Computed values

Calculations on IrGe in Pnma, orthorhombic with revTPSS yield a cell volume V of 122.2 Å³ and a number of formula units Z of 4.
Calculations on ZrSnS<sub>4</sub> in Imma, orthorhombic with MACE-MPA-0+D3(BJ) (machine-learned potential) yield a cell volume V (Z = 4) of 552.1 Å³.
With PET-MAD-S 1.6 (machine-learned potential), we obtain for Al<sub>6</sub>NP<sub>2</sub>As<sub>3</sub> in Cm, monoclinic a cell volume V of 471.1 Å³ and a number of formula units Z of 2.
With r²SCAN+rVV10, we obtain for C<sub>16</sub>H<sub>16</sub>BrF<sub>3</sub>O<sub>2</sub> in P2<sub>1</sub>, monoclinic a cell volume V (76 atoms) of 716.7 Å³ and a volume per atom of 9.430 Å³.
With PET-MAD-S 1.6 (machine-learned potential), we obtain for CuPdAs in P4/nmm, tetragonal a cell volume V of 89.42 Å³ and a number of formula units Z of 2.
Calculations on TiCo6Ge6 in P6/mmm with SevenNet-l3i5 (machine-learned potential) yield a cell volume V of 169.0 Å³ and a number of formula units Z of 1.
Calculations on SrNi<sub>6</sub>Al<sub>12</sub> in R-3m, rhombohedral with r²SCAN yield a cell volume V (hexagonal axes) of 869.8 Å³ and a number of formula units Z of 3.
Calculations on SrTlO<sub>3</sub> in Pm-3m, cubic with optB88-vdW yield a cell volume V of 80.05 Å³ and a number of atoms in the cell of 5.